AMSET, without screening, in r²SCAN with spin-orbit coupling predicts that beta-GaSe (temperature: 600, carriers: electrons, doping: 19) has a mobility of electrons at 600 K by AMSET of 55 cm²/(V s), a Seebeck coefficient with 10¹⁹ electrons per cm³ at 600 K by AMSET of -414 μV/K and a peak power factor with electrons at 600 K by AMSET of 40.1 μW/(cm K²).
AMSET without the carriers' screening of phonons (r²SCAN's bands fitted to HSE06's, with spin-orbit coupling) predicts that gamma-In2Se3 (P61) has a mobility of electrons at 600 K by AMSET of 88 cm²/(V s), a peak power factor with electrons at 600 K by AMSET of 4.1 μW/(cm K²), a Seebeck coefficient with 10¹⁹ electrons per cm³ at 600 K by AMSET of -175 μV/K, a peak figure of merit with electrons at 600 K for an assumed lattice of 0.19, a mobility of electrons at 600 K by AMSET along the second-best axis of 93 cm²/(V s) and a rate at which polar phonons scatter electrons in the pure crystal at 600 K of 113.0 per ps.